Computed values

According to optB88-vdW, ZrTaSTe3 [P3m1] has a unit-cell volume of 161.6 Å³, a number of atoms in the cell of 6 and a volume per atom of 26.94 Å³.
At the DFT (PBE) level, Pb3GeSn2 [Imm2] shows a unit-cell volume of 455.3 Å³, a number of formula units Z of 2 and a volume per atom of 37.94 Å³.
At the DFT (PBEsol) level, lanthanum ruthenium selenide (La5RuSe4) [I4/m] shows a unit-cell volume (20 atoms) of 544.6 Å³.
According to r2SCAN meta-GGA, intermetallic Co7Pt3 [C2/m] has a unit-cell volume of 248.8 Å³ and a number of formula units Z of 2.
At the r2SCAN meta-GGA level, titanium ruthenium telluride (Ti6RuTe2) [P-62m] shows a unit-cell volume of 160.5 Å³ and a number of atoms in the cell of 9.
According to r2SCAN meta-GGA, intermetallic MnCo4Al5 [P4/mmm] (remark: doubtful) has a unit-cell volume of 117.3 Å³ and a number of atoms in the cell of 10.
According to rev-vdW-DF2, Sn3Si5 [R3m] has a unit-cell volume (hexagonal axes) of 625.8 Å³ and a number of formula units Z of 3.
At the r2SCAN meta-GGA level, hafnium tantalum nitride (HfTa2N) [P4/nmm] shows a unit-cell volume (8 atoms) of 120.6 Å³ and a volume per atom of 15.08 Å³.
According to DFT (PBE), nickel cadmium zinc oxide (NiCdZn2O4) [Amm2] has a unit-cell volume of 221.8 Å³, a number of formula units Z of 2 and a volume per atom of 13.87 Å³.
At the MACE-MPA-0 (machine-learned potential) level, intermetallic Cu2NiSn [Pmmn] shows a unit-cell volume (Z = 2) of 110.3 Å³.
According to r2SCAN meta-GGA, intermetallic YAuAg [Cmcm] has a unit-cell volume (Z = 4) of 257.9 Å³ and a volume per atom of 21.49 Å³.
According to DFT-LDA, hcp Ni [P63/mmc] has a unit-cell volume (2 atoms) of 20.21 Å³ and a volume per atom of 10.11 Å³.
At the DFT (PBEsol) level, Nb2O5 (diniobium pentoxide) [Pmmn] shows a unit-cell volume (14 atoms) of 194.6 Å³ and a volume per atom of 13.90 Å³.
At the PET-OMat-S (machine-learned potential) level, intermetallic Hf2WIn [P4/mmm] shows a unit-cell volume (Z = 1) of 81.15 Å³ and a volume per atom of 20.29 Å³.
At the r²SCAN+U level, samarium molybdenum oxide (SmMoO3) [R3c] shows a unit-cell volume (hexagonal axes, Z = 6) of 396.6 Å³.
At the HSE06 hybrid DFT level, Zn3Ca2S3Te2 [R3m] shows a unit-cell volume (hexagonal axes) of 845.4 Å³ and a number of formula units Z of 3.
At the r²SCAN+rVV10 level, Hf3BN5 [Pnma] shows a unit-cell volume (36 atoms) of 407.2 Å³.
At the MACE-MPA-0 (machine-learned potential) level, ZrV2Te4 [Cm] shows a unit-cell volume (14 atoms) of 354.9 Å³ and a volume per atom of 25.35 Å³.
According to DFT-LDA, Ta2AlC MAX phase [P63/mmc] has a unit-cell volume (8 atoms) of 110.7 Å³.
At the vdW-DF2 level, CrMo3Ru2 [R-3m] shows a unit-cell volume (hexagonal axes) of 287.9 Å³, a number of formula units Z of 3 and a volume per atom of 15.99 Å³.
At the HSE06 hybrid DFT level, intermetallic AgInSn [P42/mmc] shows a unit-cell volume of 149.5 Å³, a number of formula units Z of 2 and a volume per atom of 24.91 Å³.
At the DFT (PBEsol) level, TaNiSi [F-43m] shows a unit-cell volume (12 atoms) of 176.5 Å³ and a volume per atom of 14.71 Å³.
At the Hartree-Fock+SOC level, Zr3N4 (trizirconium tetranitride) [Pnma] shows a unit-cell volume of 359.5 Å³, a number of atoms in the cell of 28 and a volume per atom of 12.84 Å³.
According to SevenNet-0 (machine-learned potential), tetragonal strontium zirconium trioxide has a unit-cell volume of 287.7 Å³ and a number of formula units Z of 4.
According to SevenNet-l3i5+D3(BJ) (machine-learned potential), strontium tin lead oxide (Sr2SnPbO6) [Cm] has a unit-cell volume (Z = 2) of 318.7 Å³.
At the PET-OMAD-S (machine-learned potential) level, Hg2SeTe [P3m1] shows a unit-cell volume of 126.8 Å³, a number of formula units Z of 1 and a volume per atom of 31.71 Å³.
At the DFT (PBE) level, PbSi4C5 [R3m] shows a unit-cell volume (hexagonal axes, 30 atoms) of 358.6 Å³.
At the LAK level, AlGaMgSeS2Te [P1] shows a unit-cell volume of 184.1 Å³ and a number of formula units Z of 1.
At the PET-OMat-S (machine-learned potential) level, CoAg2Ba2O2Se2 [I4/mmm] shows a unit-cell volume (Z = 2) of 371.4 Å³.
At the DFT-LDA level, filled skutterudite Ru4LaP12 shows a unit-cell volume of 510.0 Å³ and a number of formula units Z of 2.
According to r2SCAN meta-GGA, BiP2O7 [P21] has a unit-cell volume (20 atoms) of 303.6 Å³.
At the r2SCAN meta-GGA level, Sr2BN2(N3) [R-3m] shows a unit-cell volume (hexagonal axes) of 435.8 Å³, a number of formula units Z of 3 and a volume per atom of 18.16 Å³.